First-principles data

crystal & symmetry & system & theory & remark & Seebeck coefficient at 900 K and a carrier concentration of 1e+18 cm⁻³ [μV/K] & Seebeck coefficient at 900 K and a carrier concentration of 1e+19 cm⁻³ [μV/K] & Seebeck coefficient at 900 K and a carrier concentration of 1e+20 cm⁻³ [μV/K] & Seebeck coefficient at 900 K and a carrier concentration of 1e+21 cm⁻³ [μV/K] \\
\hline
TiSrBaO4 & I4mm, tetragonal & hole carriers & HSE06 + spin-orbit coupling & - & 848 & 649 & 451 & 256 \\
AgYSrTe2S & Cmcm, orthorhombic & hole carriers & r2SCAN + spin-orbit coupling & The undoped crystal's own electrons and holes change the coefficient by 10 μV/K or more up to 10¹⁸ per cm³ at 900 K, and the second set's often at heavier doping and lower temperature too. Those values hang on the gap, and on giving electrons and holes the same relaxation time. r2SCAN usually makes a gap too narrow. HSE06 gives these bands a gap of 1.39 eV & 612 & 426 & 236 & 83 \\